Computed values

MnFePt<sub>6</sub> [No. 123]
functional: r2SCAN
M<sub>tot</sub>: 9.55 μB per formula unit

KGe<sub>3</sub>As<sub>3</sub> [No. 55]
functional: r2SCAN+rVV10
total spin moment: 0.00 μB per formula unit

Cd<sub>2</sub>SnSiP<sub>4</sub> [No. 82]
functional: r2SCAN+rVV10
total magnetic moment per formula unit: 0.00 Bohr magnetons

lutetium sesquitelluride [No. 70]
functional: r2SCAN
total magnetic moment: 0.00 μB/formula unit

Ba<sub>2</sub>Sr<sub>6</sub>In [No. 6]
functional: r2SCAN
total magnetic moment per formula unit: 0.00 μB

ditantalum silicide [No. 140]
functional: r2SCAN+rVV10
magnetic moment: 0.00 μB/formula unit

Rh<sub>2</sub>CrGa [No. 139]
functional: r2SCAN
total magnetic moment: 0.00 μB/formula unit

Cs<sub>2</sub>Li<sub>3</sub>GaO<sub>4</sub> [No. 72]
functional: r2SCAN
magnetic moment per formula unit: 0.00 μB

La<sub>3</sub>Rh<sub>4</sub>Ge<sub>4</sub> [No. 71]
functional: r2SCAN
M<sub>tot</sub>: 0.00 μB per formula unit

aluminium thiophosphate [No. 112]
functional: r2SCAN
net magnetic moment: 0.00 μB/formula unit

CuCdBr3 [Cc]
functional: r2SCAN+rVV10
net moment per formula unit: 0.00 μB

BaLaMgAsO<sub>6</sub> [No. 216]
functional: r2SCAN
net magnetic moment: 0.00 μB per formula unit

dimanganese arsenide [No. 62]
functional: r2SCAN
total magnetic moment per formula unit: 0.94 μB

ZrV<sub>2</sub>Te<sub>6</sub> [No. 12]
functional: rVV10
magnetic moment: 2.77 μB per formula unit

BaLa<sub>2</sub>Ti<sub>3</sub>O<sub>10</sub> [No. 63]
functional: r2SCAN
total magnetic moment: 0.00 μB/formula unit

MgCo<sub>2</sub> [No. 194]
functional: r2SCAN
net magnetic moment: 3.11 μB per formula unit

NiIn<sub>2</sub>SnO<sub>6</sub> [No. 14]
functional: r2SCAN+U
magnetic moment per formula unit: 0.00 μB

cotunnite-type barium difluoride
functional: r2SCAN0
total spin moment per formula unit: 0.00 μB

BaCr<sub>2</sub>Se<sub>4</sub> [No. 59]
functional: r2SCAN+rVV10
total spin moment: 0.00 μB/formula unit

Tl<sub>5</sub>Ir<sub>3</sub>O<sub>14</sub> [No. 166]
functional: r2SCAN
total spin moment per formula unit: 0.00 μB

MnBe<sub>4</sub>Si [No. 216]
functional: r2SCAN
total magnetic moment per formula unit: 0.00 Bohr magnetons

CrAu5As [P4/mmm]
functional: WC
remark: not the ground state
total magnetic moment: 4.11 μB per formula unit

CrVS<sub>4</sub> [No. 5]
functional: r2SCAN+rVV10
magnetic moment: 3.0 μB per formula unit

CuZnF<sub>4</sub> [No. 65]
functional: r2SCAN+U
magnetic moment per formula unit: 0.00 μB

HgZnSeS [No. 156]
functional: r2SCAN+rVV10
magnetic moment: 0.00 μB/formula unit

Ag<sub>16</sub>HfSi<sub>7</sub>S<sub>24</sub> [No. 1]
functional: r2SCANh
magnetic moment: 0.00 μB/formula unit

MnCu5Al2 [P4/mmm]
functional: r2SCAN
total magnetic moment per formula unit: 0.00 Bohr magnetons

SrAl2Si2 [I4/mmm]
functional: r2SCAN
magnetic moment: 0.00 μB per formula unit

Ba<sub>2</sub>NdTi<sub>3</sub>H<sub>3</sub>O<sub>6</sub> [No. 194]
functional: r2SCAN
remark: 4f moments left out
net magnetic moment: 0.00 μB per formula unit

Ba<sub>5</sub>BiSc<sub>2</sub>O<sub>7</sub> [No. 123]
functional: r2SCAN
magnetic moment: 0.00 μB per formula unit

VTcBr<sub>2</sub>Cl<sub>4</sub> [No. 5]
functional: r2SCAN+U+rVV10
magnetic moment per formula unit: 0.00 μB

Sc<sub>2</sub>TiAl [No. 225]
functional: r2SCAN
total magnetic moment per formula unit: 0.00 μB